Calculated properties

- orthorhombic Ca2SbF (space group Cmce), (001) slab, Sb termination above Ca, from the bulk band edges: r²SCAN+rVV10 surface ionisation energy 4.1 eV
- Y3MgN (space group Pm-3m): r²SCAN orbital-resolved DOS at EF for Y 4d (eV⁻¹ per Y atom) 1.02, orbital-resolved DOS at EF for N 2p (eV⁻¹ per N atom) 0.021
- orthorhombic LiAgSe (space group Fddd): r²SCAN volume per atom 21 Å3/atom
- Pd2SnRuTe6 (space group P21/c), no spin: r²SCAN+rVV10 volumetric mass density 8.24 g cm⁻³, E_coh per atom 3.73 eV atom⁻¹, N(EF) 0.382 per eV per atom
- orthorhombic Ba2AuO3 (space group Immm): HSE06 (remark: without LO-TO splitting) highest-frequency Γ mode without LO–TO splitting 511 1/cm
- orthorhombic Sc2VAsO8 (space group Amm2), +2.25% biaxial strain in the (001) plane: GW (G0W0 from PBEsol) calculated bandgap 5.6 eV
- tetragonal MgZnSi2P4 (space group I-4): PET-MAD-S 1.6+D3(BJ) (machine-learned potential) polycrystalline shear wave velocity 3.946 km s⁻¹, θD from elastic constants 484.2 K
- cubic La7Sb (space group Fm-3m): r²SCAN unscreened free-electron (Drude) plasma energy 3.11 eV, lowest-energy plasmon 10.01 eV, plasmonic quality factor −ε1/ε2 at 633 nm 0.81, total solar absorptance of an opaque surface 25 %, daylight transmittance of a 10 nm film 24 %, absorptive part ε2 of the interband dielectric function averaged from 800 to 2500 nm 73